DFT results

## HfSiO4 [I41/amd], interstitial Hf
r²SCAN with HSE06 band edges results
number of singly occupied orbitals in the +4 charge state: 0.00
number of singly occupied orbitals in the +3 charge state: 1
number of singly occupied orbitals in the +2 charge state: 0.00
number of singly occupied orbitals in the +1 charge state: 1
number of singly occupied orbitals in the 0 charge state: 0.00
number of singly occupied orbitals in the -2 charge state: 0.00

## wollastonite-1A (CaSiO3), interstitial Si
r²SCAN with HSE06 band edges results
number of singly occupied orbitals in the +4 charge state: 0.00
number of singly occupied orbitals in the +2 charge state: 0.00
number of singly occupied orbitals in the +1 charge state: 1
number of singly occupied orbitals in the 0 charge state: 0.00
number of singly occupied orbitals in the -1 charge state: 1
number of singly occupied orbitals in the -2 charge state: 0.00

## wurtzite InP, interstitial In
r²SCAN+rVV10 with HSE06 band edges results
number of singly occupied orbitals in the +2 charge state: 1
number of singly occupied orbitals in the +1 charge state: 0.00

## rhombohedral InBr3 (indium bromide) [R-3], Zn atom occupying an In lattice site
r²SCAN+rVV10 with HSE06 band edges results
number of singly occupied orbitals in the +1 charge state: 0.00
number of singly occupied orbitals in the 0 charge state: 1
number of singly occupied orbitals in the -1 charge state: 0.00

## orthorhombic RbAgSe4 (rubidium silver selenide) [P212121], missing Se atom, at (0.13, 0.68, 0.62), Wyckoff 4a
r²SCAN+rVV10 with HSE06 band edges results
remark: further charges may be stable
number of singly occupied orbitals in the 0 charge state: 0.00
number of singly occupied orbitals in the -1 charge state: 1
number of singly occupied orbitals in the -2 charge state: 0.00

## orthorhombic CaGaO(BO3) [Ccc2], Si atom occupying a B lattice site
r²SCAN with HSE06 band edges results
number of singly occupied orbitals in the +1 charge state: 0.00
number of singly occupied orbitals in the 0 charge state: 1
number of singly occupied orbitals in the -1 charge state: 0.00

## L-Mg2NF, interstitial N
r²SCAN with HSE06 band edges results
number of singly occupied orbitals in the +2 charge state: 1
number of singly occupied orbitals in the +1 charge state: 2
number of singly occupied orbitals in the 0 charge state: 1
number of singly occupied orbitals in the -1 charge state: 0.00

## hexagonal MgNH [P6/m], Mn atom occupying a Mg lattice site, crystallographic position 6j, x/a = 0.07, y/b = 0.43, z/c = 0
r²SCAN with HSE06 band edges results
number of singly occupied orbitals in the +2 charge state: 3
number of singly occupied orbitals in the +1 charge state: 4
number of singly occupied orbitals in the 0 charge state: 5

## orthorhombic Y2W3O12 [Pbcn], F on O's site, site 8d at 0.24 0.18 0.48
r²SCAN with HSE06 band edges results
number of singly occupied orbitals in the +1 charge state: 0.00
number of singly occupied orbitals in the 0 charge state: 1
number of singly occupied orbitals in the -1 charge state: 0.00

## monoclinic Cu2Al2SeS3 [C2], missing Se atom
r²SCAN with HSE06 band edges results
number of singly occupied orbitals in the +2 charge state: 0.00
number of singly occupied orbitals in the 0 charge state: 0.00
number of singly occupied orbitals in the -1 charge state: 1
number of singly occupied orbitals in the -2 charge state: 0.00

## orthorhombic FeAs4 (iron arsenide) [C2221], N atom occupying an As lattice site, Wyckoff position 8c at (0.22, 0.48, 0.7)
r²SCAN with HSE06 band edges results
number of singly occupied orbitals in the +1 charge state: 1
number of singly occupied orbitals in the 0 charge state: 0.00
number of singly occupied orbitals in the -1 charge state: 1

## trigonal SrCa2O3 (strontium calcium oxide) [P-3m1], Ni atom occupying a Ca lattice site
r²SCAN with HSE06 band edges results
number of singly occupied orbitals in the +2 charge state: 0.00
number of singly occupied orbitals in the +1 charge state: 1
number of singly occupied orbitals in the 0 charge state: 2
number of singly occupied orbitals in the -1 charge state: 1
number of singly occupied orbitals in the -2 charge state: 0.00

## 8H-ZnS [P63mc], Li on Zn's site, site 2b at 1/3 2/3 0.12
r²SCAN with HSE06 band edges results
remark: further charges may be stable
number of singly occupied orbitals in the 0 charge state: 1
number of singly occupied orbitals in the -1 charge state: 0.00

## orthorhombic CaSe2O5 [Pbca], Y atom occupying a Ca lattice site
r²SCAN with HSE06 band edges results
number of singly occupied orbitals in the +1 charge state: 0.00
number of singly occupied orbitals in the 0 charge state: 1
number of singly occupied orbitals in the -3 charge state: 0.00

## tetragonal AgBSe2 [I-42d], Se-on-B antisite
r²SCAN with HSE06 band edges results
remark: further charges may be stable
number of singly occupied orbitals in the 0 charge state: 1
number of singly occupied orbitals in the -1 charge state: 0.00
number of singly occupied orbitals in the -2 charge state: 1
number of singly occupied orbitals in the -3 charge state: 0.00

## Y4Al2O9 [P21/c], Al vacancy, site 4e at 0.09 0.68 0.38
r²SCAN with HSE06 band edges results
number of singly occupied orbitals in the +3 charge state: 0.00
number of singly occupied orbitals in the +2 charge state: 1
number of singly occupied orbitals in the +1 charge state: 0.00
number of singly occupied orbitals in the 0 charge state: 1
number of singly occupied orbitals in the -1 charge state: 0.00
number of singly occupied orbitals in the -2 charge state: 1

## triclinic BiCuW2O8 (bismuth copper tungsten oxide) [P-1], H at an interstitial site
r²SCAN with HSE06 band edges results
number of singly occupied orbitals in the +1 charge state: 0.00
number of singly occupied orbitals in the 0 charge state: 1
number of singly occupied orbitals in the -1 charge state: 0.00

## rhombohedral CaCN2 [R-3m], Na atom occupying a Ca lattice site
r²SCAN with HSE06 band edges results
remark: further charges may be stable
number of singly occupied orbitals in the 0 charge state: 1
number of singly occupied orbitals in the -1 charge state: 0.00

## tetragonal SrMgSbF [P4/nmm], missing F atom
r²SCAN with HSE06 band edges results
number of singly occupied orbitals in the +1 charge state: 0.00
number of singly occupied orbitals in the 0 charge state: 1

## Mg2SnGeN4 [Pmn21], Mg on Sn's site
r²SCAN with HSE06 band edges results
number of singly occupied orbitals in the +2 charge state: 0.00
number of singly occupied orbitals in the 0 charge state: 2
number of singly occupied orbitals in the -1 charge state: 1
number of singly occupied orbitals in the -2 charge state: 0.00

## tetragonal LiScO2 (lithium scandium oxide) [I41/amd], Mg atom occupying a Sc lattice site
r²SCAN with HSE06 band edges results
remark: further charges may be stable
number of singly occupied orbitals in the 0 charge state: 1
number of singly occupied orbitals in the -1 charge state: 0.00

## orthorhombic Ba2BN2F [Pnma], C atom occupying a N lattice site, Wyckoff position 4c at (0.31, 0.25, 0.74)
r²SCAN with HSE06 band edges results
number of singly occupied orbitals in the +1 charge state: 2
number of singly occupied orbitals in the 0 charge state: 1
number of singly occupied orbitals in the -1 charge state: 0.00

## trigonal MgZnSe2 (magnesium zinc selenide) [P3m1], interstitial Se
r²SCAN+rVV10 with HSE06 band edges results
number of singly occupied orbitals in the +2 charge state: 0.00
number of singly occupied orbitals in the +1 charge state: 1
number of singly occupied orbitals in the 0 charge state: 0.00
number of singly occupied orbitals in the -2 charge state: 0.00

## monoclinic In3AlN4 (indium aluminum nitride) [Cm], N-on-In antisite, at (0, 0, 0), Wyckoff 2a
r²SCAN with HSE06 band edges results
remark: further charges may be stable
number of singly occupied orbitals in the +2 charge state: 0.00
number of singly occupied orbitals in the +1 charge state: 1

## monoclinic Ca5(BO3)3F [Cm], O-on-F antisite
r²SCAN with HSE06 band edges results
remark: further charges may be stable
number of singly occupied orbitals in the 0 charge state: 1
number of singly occupied orbitals in the -1 charge state: 0.00

## rhombohedral Mg2P2Se6 [R-3], As atom occupying a Se lattice site
r²SCAN+rVV10 with HSE06 band edges results
number of singly occupied orbitals in the +1 charge state: 2
number of singly occupied orbitals in the 0 charge state: 1
number of singly occupied orbitals in the -1 charge state: 0.00

## RbAuSe [Cmcm], Rb vacancy
r²SCAN+rVV10 with HSE06 band edges results
remark: further charges may be stable
number of singly occupied orbitals in the 0 charge state: 1
number of singly occupied orbitals in the -1 charge state: 0.00

## orthorhombic Cu2GeS3 [Imm2], Cu-on-Ge antisite
r²SCAN with HSE06 band edges results
number of singly occupied orbitals in the 0 charge state: 3

## orthorhombic CoGeTe [Pbca], N atom occupying a Te lattice site
r²SCAN with HSE06 band edges results
number of singly occupied orbitals in the 0 charge state: 1

## monoclinic Li4Ca2MgSi2N6 [C2/m], Al atom occupying a Si lattice site
r²SCAN with HSE06 band edges results
remark: further charges may be stable
number of singly occupied orbitals in the 0 charge state: 1
number of singly occupied orbitals in the -1 charge state: 0.00

## monoclinic Tl3Cu3Ta2S8 (thallium copper tantalum sulfide) [C2], N atom occupying a S lattice site, Wyckoff position 4c at (0.17, 1.0, 0.93)
r²SCAN+rVV10 with HSE06 band edges results
remark: further charges may be stable
number of singly occupied orbitals in the 0 charge state: 1
number of singly occupied orbitals in the -1 charge state: 0.00

## Sr3Ga4O9 [P-1], F on O's site, site 2i at 0.29 0.24 0.2
r²SCAN with HSE06 band edges results
number of singly occupied orbitals in the +1 charge state: 0.00
number of singly occupied orbitals in the 0 charge state: 1
number of singly occupied orbitals in the -1 charge state: 0.00